formula & space group & case & functional & remark & result \\
\hline
MgZn2S3 & Imm2 & electrons & HSE06 with spin–orbit coupling & - & peak thermoelectric power factor per relaxation time at 300 K 1.9 ×10¹⁰ W/(m K² s); peak thermoelectric power factor per relaxation time at 600 K 5.3 ×10¹⁰ W/(m K² s); peak thermoelectric power factor per relaxation time at 900 K 9.6 ×10¹⁰ W/(m K² s) \\
SC16 gallium(III) arsenide & - & electrons & r2SCAN with spin–orbit coupling & The undoped crystal's own electrons and holes change the coefficient by 10 μV/K or more up to 10¹⁸ per cm³ at 300 K, up to 10¹⁹ at 600 K and up to 10¹⁹ at 900 K, and the second set's often at heavier doping and lower temperature too. Those values hang on the gap, and on giving electrons and holes the same relaxation time. r2SCAN can close a real gap & peak thermoelectric power factor per relaxation time at 300 K 9.6 ×10¹⁰ W/(m K² s); peak thermoelectric power factor per relaxation time at 600 K 28 ×10¹⁰ W/(m K² s); peak thermoelectric power factor per relaxation time at 900 K 44 ×10¹⁰ W/(m K² s) \\
ZnInGaTeS3 & P1 & electrons & HSE06 with spin–orbit coupling & - & max. power factor/τ (Seebeck magnitude ≥ 100 μV/K, T = 300 K) 1.9 ×10¹⁰ W/(m K² s); max. power factor/τ (Seebeck magnitude ≥ 100 μV/K, T = 600 K) 5.8 ×10¹⁰ W/(m K² s); max. power factor/τ (Seebeck magnitude ≥ 100 μV/K, T = 900 K) 16 ×10¹⁰ W/(m K² s) \\
titanium triselenide & P2$_{1}$/m & holes & r2SCAN with spin–orbit coupling & The undoped crystal's own electrons and holes change the coefficient by 10 μV/K or more up to 10¹⁹ per cm³ at 300 K, up to 10²⁰ at 600 K and up to 10²⁰ at 900 K, and the second set's often at heavier doping and lower temperature too. Those values, of which some even have their sign reversed, hang on the gap, and on giving electrons and holes the same relaxation time. r2SCAN usually makes a gap too narrow. HSE06 gives these bands a gap of 0.46 eV & max. power factor/τ (Seebeck magnitude ≥ 100 μV/K, T = 300 K) 5.2 ×10¹⁰ W/(m K² s) \\
potassium hexanitroruthenate(II) & R$\bar{3}$ & holes & r2SCAN with spin–orbit coupling & The holes are so heavy that they may hop rather than move in bands, which the calculation assumes & peak thermoelectric power factor per relaxation time at 300 K 0.62 ×10¹⁰ W/(m K² s); peak thermoelectric power factor per relaxation time at 600 K 0.61 ×10¹⁰ W/(m K² s); peak thermoelectric power factor per relaxation time at 900 K 1.2 ×10¹⁰ W/(m K² s) \\
LaAsP4 & P21/m & electrons & r2SCAN with spin–orbit coupling & The undoped crystal's own electrons and holes change the coefficient by 10 μV/K or more up to 10¹⁹ per cm³ at 600 K and up to 10²⁰ at 900 K, and the second set's often at heavier doping and lower temperature too. Those values hang on the gap, and on giving electrons and holes the same relaxation time. r2SCAN usually makes a gap too narrow. HSE06 gives these bands a gap of 0.63 eV & peak thermoelectric power factor per relaxation time at 300 K 3.2 ×10¹⁰ W/(m K² s); peak thermoelectric power factor per relaxation time at 600 K 11 ×10¹⁰ W/(m K² s); peak thermoelectric power factor per relaxation time at 900 K 20 ×10¹⁰ W/(m K² s) \\
LaZr2F11 & Ibam & electrons & r2SCAN with spin–orbit coupling & - & peak thermoelectric power factor per relaxation time at 300 K 11 ×10¹⁰ W/(m K² s); peak thermoelectric power factor per relaxation time at 600 K 16 ×10¹⁰ W/(m K² s); peak thermoelectric power factor per relaxation time at 900 K 16 ×10¹⁰ W/(m K² s) \\
antiperovskite rubidium auride oxide & Pm$\bar{3}$m & holes & HSE06 with spin–orbit coupling & - & peak thermoelectric power factor per relaxation time at 300 K 52 ×10¹⁰ W/(m K² s); peak thermoelectric power factor per relaxation time at 600 K 95 ×10¹⁰ W/(m K² s); peak thermoelectric power factor per relaxation time at 900 K 120 ×10¹⁰ W/(m K² s) \\
monoclinic calcium pyroniobate & - & holes & HSE06 with spin–orbit coupling & The holes are so heavy that they may hop rather than move in bands, which the calculation assumes & peak thermoelectric power factor per relaxation time at 300 K 5.2 ×10¹⁰ W/(m K² s) \\
Ag2TeS & Cmc21 & electrons & r2SCAN with spin–orbit coupling & The undoped crystal's own electrons and holes change the coefficient by 10 μV/K or more up to 10²⁰ per cm³ at 300 K, up to 10²¹ at 600 K and up to 10²¹ at 900 K, and the second set's often at heavier doping and lower temperature too. Those values hang on the overlap, and on giving electrons and holes the same relaxation time. r2SCAN can close a real gap. HSE06 gives these bands no gap & peak thermoelectric power factor per relaxation time at 300 K 1.9 ×10¹⁰ W/(m K² s); peak thermoelectric power factor per relaxation time at 600 K 7.3 ×10¹⁰ W/(m K² s); peak thermoelectric power factor per relaxation time at 900 K 15 ×10¹⁰ W/(m K² s) \\
CoSb3 & Im-3 & electrons & r2SCAN with spin–orbit coupling & The undoped crystal's own electrons and holes change the coefficient by 10 μV/K or more up to 10¹⁹ per cm³ at 600 K and up to 10²⁰ at 900 K, and the second set's often at heavier doping and lower temperature too. Those values, of which some even have their sign reversed, hang on the gap, and on giving electrons and holes the same relaxation time. HSE06 gives these bands a gap of 0.65 eV & peak thermoelectric power factor per relaxation time at 300 K 39 ×10¹⁰ W/(m K² s); peak thermoelectric power factor per relaxation time at 600 K 62 ×10¹⁰ W/(m K² s); peak thermoelectric power factor per relaxation time at 900 K 83 ×10¹⁰ W/(m K² s) \\
As1 Cu1 Ge1 S1 & R3m & electrons & r2SCAN with spin–orbit coupling & The undoped crystal's own electrons and holes change the coefficient by 10 μV/K or more up to 10¹⁹ per cm³ at 300 K, up to 10²⁰ at 600 K and up to 10²⁰ at 900 K, and the second set's often at heavier doping and lower temperature too. Those values hang on the overlap, and on giving electrons and holes the same relaxation time. r2SCAN can close a real gap. HSE06 gives these bands a gap of 0.40 eV & peak thermoelectric power factor per relaxation time at 300 K 11 ×10¹⁰ W/(m K² s); peak thermoelectric power factor per relaxation time at 600 K 31 ×10¹⁰ W/(m K² s); peak thermoelectric power factor per relaxation time at 900 K 59 ×10¹⁰ W/(m K² s) \\
Ba2InGaO5 & Imma & electrons & r2SCAN with spin–orbit coupling & - & peak thermoelectric power factor per relaxation time at 300 K 2.2 ×10¹⁰ W/(m K² s); peak thermoelectric power factor per relaxation time at 600 K 6.1 ×10¹⁰ W/(m K² s); peak thermoelectric power factor per relaxation time at 900 K 11 ×10¹⁰ W/(m K² s) \\
Hf1 La2 N2 Se2 & I4/mmm & electrons & r2SCAN with spin–orbit coupling & The undoped crystal's own electrons and holes change the coefficient by 10 μV/K or more up to 10¹⁸ per cm³ at 900 K, and the second set's often at heavier doping and lower temperature too. Those values hang on the gap, and on giving electrons and holes the same relaxation time. r2SCAN usually makes a gap too narrow. HSE06 gives these bands a gap of 1.59 eV & max. power factor/τ (Seebeck magnitude ≥ 100 μV/K, T = 600 K) 17 ×10¹⁰ W/(m K² s) \\
O6 P2 Pt1 & Pmna & holes & HSE06 with spin–orbit coupling & The holes are so heavy that they may hop rather than move in bands, which the calculation assumes & peak thermoelectric power factor per relaxation time at 300 K 14 ×10¹⁰ W/(m K² s); peak thermoelectric power factor per relaxation time at 600 K 17 ×10¹⁰ W/(m K² s); peak thermoelectric power factor per relaxation time at 900 K 17 ×10¹⁰ W/(m K² s) \\
Bi2GeSe4 & R-3m & holes & HSE06 with spin–orbit coupling & - & peak thermoelectric power factor per relaxation time at 300 K 25 ×10¹⁰ W/(m K² s); peak thermoelectric power factor per relaxation time at 600 K 67 ×10¹⁰ W/(m K² s); peak thermoelectric power factor per relaxation time at 900 K 92 ×10¹⁰ W/(m K² s) \\